First-principles data

Ag4Mg2Sr3 (space group C2/m, no. 12) by r2SCAN => elastic constant C44 19.2 GPa, elastic constant C55 13.3 GPa, elastic constant C66 15.4 GPa, elastic constant C15 0.5 GPa, elastic constant C25 3.6 GPa, elastic constant C35 0.3 GPa
amorphous (Zr0.71Si0.15Ti0.14)O2 by r2SCAN+rVV10 (remark: a learned potential made the glass) => ρ 4.797 g/cm^3, Young's modulus (Y) 116.839 GPa, cation coordination number (mean) 5.945, average bond distance 2.059 Å, energy of formation -3.492 eV per atom
Nb2Co7 (space group Fmmm), at 300 K by r2SCAN (remark: metallic, and in good metals electrons carry most of the heat; the lattice part leaves out scattering by electrons, so may be too high) => lattice thermal conductivity 11 W m-1 K-1, κ_L (isotopically pure) 11 W m-1 K-1, lattice thermal conductivity at a crystallite size of 100 nm 7.8 W m-1 K-1, lattice contribution to the thermal diffusivity 3.3 mm²/s, volumetric heat capacity at constant volume 3.14 MJ/(m³ K), heat-capacity-weighted anharmonic linewidth (% of frequency) 0.63
CrTa2O6 (space group P42/mnm), (100) surface, ending in 3 O over CrTa2, from the bulk band edges by r2SCAN => surface IP 5.0 eV
Sr5P3H (space group P6_3/mcm, no. 193) by r2SCAN+rVV10 => calculated minimum direct energy gap 1.26 eV
Zn3Au2La2 (space group C2/m, no. 12) by r2SCAN => compression modulus 75 GPa
ZnMgBa2As4 (space group I-4m2, no. 119) by HSE06 => calculated band gap E_g 0.0 eV
Cr2Cs6O7 (space group P2_1/c, no. 14) by r2SCAN+U => enthalpy of formation -1.9 eV per atom
NaCePo2 (space group R-3m) by r2SCAN+rVV10 => conduction-band effective mass parallel to the ab plane 13 m_0
C7H8N2O2 (space group P-1) by vdW-DF2 (remark: doubtful) => effective mass of electrons 6.88 m_0
Mo2Sr3Ba3N8 (space group P2_12_12_1, no. 19) by r2SCAN => density-of-states mass of conduction electrons 2.0 m_0, effective density of states in the conduction band at 300 K 7.3e+19 cm⁻³, gap to the next-higher conduction band 0.00 eV, valence-band hole effective mass 8.6 m_0, valence-band density-of-states effective mass 9.0 m_0, effective valence band density of states (300 K) 6.8e+20 cm⁻³
Ga3Ra2BaSi3H3 (space group R3, no. 146) by PET-MAD-S 1.6 (machine-learned potential) (remark: without LO-TO splitting) => maximum zone-center phonon frequency (no LO-TO splitting) 1157 cm⁻¹
InAgSe2 (space group Pmn2_1, no. 31) by HSE06 => calculated band gap E_g 0.0 eV; vs experiment: InAgSe2 (I-42d): band gap 1.18 eV
WAlInO6 (space group P-31c, no. 163), biaxially strained by +2.4% in the (11-20) plane by r2SCAN => strain-induced change in total energy 11.26 meV per atom, average in-plane stress (tensile positive) 6.926 GPa
Li6CuB4O10 (space group P-1) by r2SCAN => elastic constant C44 56.8 GPa, elastic constant C55 24.8 GPa, elastic constant C66 21.9 GPa, elastic constant C14 10.8 GPa, elastic constant C15 -7.3 GPa, elastic constant C16 -9.9 GPa
Pd2PtZn (space group P4/mmm) by r2SCAN => imaginary dielectric function ε_2 (interband only) at 0.5 eV 66, imaginary dielectric function ε_2 (interband only) at 0.75 eV 58, imaginary dielectric function ε_2 (interband only) at 1 eV 39, imaginary dielectric function ε_2 (interband only) at 1.25 eV 25, imaginary dielectric function ε_2 (interband only) at 1.5 eV 21, imaginary dielectric function ε_2 (interband only) at 2 eV 20
doubly ordered perovskite WNiYNaO6 by r2SCAN+U => modulus of rigidity 72.0 GPa, Young's modulus (Y) 186 GPa, Poisson's ratio σ 0.29, mass density 6.60 g/cm^3, bulk modulus (K) 150 GPa, universal anisotropic index 0.04
C36H20N10O10Pb2 (space group P-1, no. 2) by r2SCAN+rVV10 shifted to the HSE06 gap => refractive index at 589 nm at 22° to the c axis 1.63, refractive index n at 40° from [010] (λ = 589 nm) 2.16, principal refractive index at 589 nm (54° from a) 2.18
Ga2Te3 (space group Cc, no. 9) by r2SCAN+rVV10 => magnetic moment 0.0 Bohr magnetons per atom
Sc2CaO4 (space group Pnma, no. 62) by r2SCAN => phonon cut-off frequency ν_max 716 cm⁻¹, frequency of the highest longitudinal optical (LO) mode at the Γ point 716 cm⁻¹, DOS-weighted average phonon frequency ω_av 349 cm⁻¹, Debye temperature from the first moment of the phonon density of states 669 K, max. phononic bandgap width 0 cm⁻¹, zero-point energy correction 64.9 meV per atom
InPd (space group P2_13, no. 198) by G0W0@r2SCAN => τ_e at 2 eV (G₀W₀) 17.7 fs, single-shot GW inelastic MFP of excited electrons at 2 eV 10.1 nm, single-shot GW inelastic MFP of excited electrons at 5 eV 3.5 nm, G0W0 hole lifetime at 2 eV 15.5 fs, G0W0 hole inelastic mean free path at 2 eV 3.1 nm
IrYH6 (space group R-3m, no. 166), 193Ir Mössbauer spectrum by r2SCAN => δ_IS (Ir, rel. to Ir metal) 0.78 mm/s
NpB2 (space group P6/mmm, no. 191) by r2SCAN => main component V_zz of the EFG tensor at B 0.23 ×10²¹ V/m², B quadrupolar asymmetry parameter η_Q 0.00, magnitude of C_Q(B) 0.226 MHz, B NQR frequency ν_NQR (highest line) 0.113 MHz
SnCuRhMn (space group F-43m, no. 216) by r2SCAN => CIE L* 72, a* 5, CIE b* 0.00, chroma C* 5